First-principles data

Formula, Symmetry, Case, Functional, Remark, Result
BaNiNpS3 (barium nickel neptunium sulfide), Cmcm, -, r2SCAN, -, net magnetic moment 0.50 μB/atom
Ca5Ga6O14 (calcium gallium oxide), Cmc21, "V_O center, site 8b at 0.16 0.15 0.91, in the growth that favours it most", r2SCAN with HSE06 band edges, further charges may be stable, formation energy with Fermi level in mid gap -0.01 eV